Simulation summary

* Ag<sub>3</sub>CuSr<sub>4</sub> [Pmm2]: r²SCAN single-crystal elastic constant C11 44.3 GPa, single-crystal elastic constant C12 24.7 GPa, single-crystal elastic constant C13 20.4 GPa, single-crystal elastic constant C22 51.5 GPa, single-crystal elastic constant C23 22.9 GPa, single-crystal elastic constant C33 40.9 GPa
* Sc<sub>6</sub>As<sub>5</sub>Se [C2/m]: r²SCAN single-crystal elastic constant C46 16.3 GPa
* Sc<sub>4</sub>SbSe<sub>2</sub> [Cmcm]: r²SCAN single-crystal elastic constant C44 26.3 GPa, single-crystal elastic constant C55 40.0 GPa, single-crystal elastic constant C66 61.5 GPa
* Fe<sub>2</sub>CsSe<sub>3</sub> [Cmcm]: r2SCAN+rVV10 single-crystal elastic constant C44 10.2 GPa, single-crystal elastic constant C55 22.7 GPa, single-crystal elastic constant C66 11.5 GPa
* AlGaAuCa [C2/m]: r²SCAN single-crystal elastic constant C44 70.1 GPa, single-crystal elastic constant C55 50.6 GPa, single-crystal elastic constant C66 40.7 GPa, single-crystal elastic constant C15 0.5 GPa, single-crystal elastic constant C25 2.3 GPa, single-crystal elastic constant C35 3.8 GPa
* CoSbP [P21/c]: r²SCAN single-crystal elastic constant C11 284 GPa, single-crystal elastic constant C12 55.7 GPa, single-crystal elastic constant C13 65.7 GPa, single-crystal elastic constant C22 326 GPa, single-crystal elastic constant C23 50.7 GPa, single-crystal elastic constant C33 283 GPa
* Ta<sub>2</sub>TiS<sub>4</sub> [C2/m]: r²SCAN single-crystal elastic constant C44 78.8 GPa, single-crystal elastic constant C55 70.6 GPa, single-crystal elastic constant C66 57.9 GPa, single-crystal elastic constant C15 -17.0 GPa, single-crystal elastic constant C25 23.7 GPa, single-crystal elastic constant C35 3.1 GPa
* PtMoSi [Pnma]: r²SCAN single-crystal elastic constant C44 98.0 GPa, single-crystal elastic constant C55 88.4 GPa, single-crystal elastic constant C66 136 GPa
* Sn<sub>2</sub>Pd<sub>4</sub>Ba<sub>3</sub> [C2/m]: r²SCAN single-crystal elastic constant C11 71.3 GPa, single-crystal elastic constant C12 34.1 GPa, single-crystal elastic constant C13 37.0 GPa, single-crystal elastic constant C22 98.4 GPa, single-crystal elastic constant C23 48.8 GPa, single-crystal elastic constant C33 86.4 GPa
* La<sub>3</sub>CF<sub>5</sub> [C2/c]: r²SCAN single-crystal elastic constant C46 1.0 GPa
* As<sub>2</sub>Te<sub>5</sub> [C2/m]: r2SCAN+rVV10 single-crystal elastic constant C11 43.7 GPa, single-crystal elastic constant C12 19.7 GPa, single-crystal elastic constant C13 14.3 GPa, single-crystal elastic constant C22 90.5 GPa, single-crystal elastic constant C23 24.0 GPa, single-crystal elastic constant C33 21.4 GPa
* Ru4Ga3Al [Pmmm]: r²SCAN single-crystal elastic constant C11 337 GPa, single-crystal elastic constant C12 171 GPa, single-crystal elastic constant C13 170 GPa, single-crystal elastic constant C22 383 GPa, single-crystal elastic constant C23 124 GPa, single-crystal elastic constant C33 384 GPa
* W<sub>2</sub>GaLiO<sub>8</sub> [P2/c]: r²SCAN single-crystal elastic constant C46 -0.1 GPa
* C<sub>6</sub>H<sub>16</sub>Cl<sub>4</sub>N<sub>2</sub>Pb [P2<sub>1</sub>/c]: r2SCAN+rVV10 single-crystal elastic constant C46 -1.6 GPa
* C5H6N2O2S [P-1]: r2SCAN+rVV10 single-crystal elastic constant C24 -0.3 GPa, single-crystal elastic constant C25 -3.6 GPa, single-crystal elastic constant C26 4.2 GPa, single-crystal elastic constant C34 0.6 GPa, single-crystal elastic constant C35 8.1 GPa, single-crystal elastic constant C36 3.4 GPa
* Au<sub>3</sub>Ba<sub>6</sub>O [Cmc2<sub>1</sub>]: r²SCAN single-crystal elastic constant C11 36.7 GPa, single-crystal elastic constant C12 14.0 GPa, single-crystal elastic constant C13 15.9 GPa, single-crystal elastic constant C22 39.0 GPa, single-crystal elastic constant C23 13.4 GPa, single-crystal elastic constant C33 42.1 GPa
* LaTlP<sub>2</sub>S<sub>6</sub> [P2<sub>1</sub>/c]: r2SCAN+rVV10 single-crystal elastic constant C11 44.1 GPa, single-crystal elastic constant C12 21.3 GPa, single-crystal elastic constant C13 16.2 GPa, single-crystal elastic constant C22 44.9 GPa, single-crystal elastic constant C23 28.3 GPa, single-crystal elastic constant C33 66.5 GPa
* Zn<sub>11</sub>AgZr [C2/m]: r²SCAN single-crystal elastic constant C11 157 GPa, single-crystal elastic constant C12 72.6 GPa, single-crystal elastic constant C13 75.3 GPa, single-crystal elastic constant C22 181 GPa, single-crystal elastic constant C23 79.7 GPa, single-crystal elastic constant C33 175 GPa
* ZrK<sub>2</sub>TeO<sub>6</sub> [Fm-3m]: r²SCAN single-crystal elastic constant C11 369 GPa, single-crystal elastic constant C12 69.0 GPa, single-crystal elastic constant C44 95.8 GPa
* AlScMgO<sub>4</sub> [R3m]: r²SCAN single-crystal elastic constant C11 291 GPa, single-crystal elastic constant C12 135 GPa, single-crystal elastic constant C13 122 GPa, single-crystal elastic constant C33 283 GPa, single-crystal elastic constant C44 83.2 GPa, single-crystal elastic constant C14 -8.8 GPa
* W<sub>3</sub>AlO<sub>8</sub> [P-1]: r2SCAN+U single-crystal elastic constant C44 142 GPa, single-crystal elastic constant C55 139 GPa, single-crystal elastic constant C66 99.7 GPa, single-crystal elastic constant C14 -15.1 GPa, single-crystal elastic constant C15 37.0 GPa, single-crystal elastic constant C16 -20.2 GPa
* Tm<sub>2</sub>BaTe<sub>4</sub> [Pnma]: r2SCAN+rVV10 single-crystal elastic constant C44 30.3 GPa, single-crystal elastic constant C55 20.3 GPa, single-crystal elastic constant C66 25.0 GPa
* Nb<sub>2</sub>Se<sub>3</sub> [C2/m]: r²SCAN single-crystal elastic constant C11 85.3 GPa, single-crystal elastic constant C12 50.0 GPa, single-crystal elastic constant C13 37.5 GPa, single-crystal elastic constant C22 163 GPa, single-crystal elastic constant C23 63.2 GPa, single-crystal elastic constant C33 127 GPa
* PdZnLa<sub>2</sub>O<sub>6</sub> [P2<sub>1</sub>/c]: r²SCAN single-crystal elastic constant C46 -4.8 GPa